With DFT-r2SCAN, we obtain for rubidium neodymium copper sulfide (RbNd2CuS4) (No. 63) a phonon cutoff frequency of 328 cm⁻¹, a zone-center wavenumber νLO of the highest longitudinal mode of 327 cm⁻¹, a DOS-weighted average phonon frequency ωav of 163 cm⁻¹, a first-moment Debye temperature of 312 K, a largest gap in the phonon spectrum of 29 cm⁻¹ and a zero-point vibrational energy of 30.3 meV/atom.
With DFT-r2SCAN, we obtain for titanium cobalt phosphide (TiCoP) (No. 62) (remark: may be too low, without LO-TO splitting) a phonon cutoff frequency of 449 cm⁻¹.
Calculations on ZnGa2Te4 (I-42m) with r²SCAN+rVV10 yield a phonon cutoff frequency of 243 cm⁻¹, a zone-center wavenumber νLO of the highest longitudinal mode of 243 cm⁻¹, a DOS-weighted average phonon frequency ωav of 128 cm⁻¹, a first-moment Debye temperature of 246 K, a largest gap in the phonon spectrum of 15 cm⁻¹ and a zero-point vibrational energy of 23.8 meV/atom.
With r²SCAN+rVV10, we obtain for SrCl2·6H2O (P321) a phonon cutoff frequency of 3679 cm⁻¹, a zone-center wavenumber νLO of the highest longitudinal mode of 3679 cm⁻¹, a DOS-weighted average phonon frequency ωav of 1063 cm⁻¹, a first-moment Debye temperature of 2040 K, a largest gap in the phonon spectrum of 1830 cm⁻¹ and a zero-point vibrational energy of 197.7 meV/atom.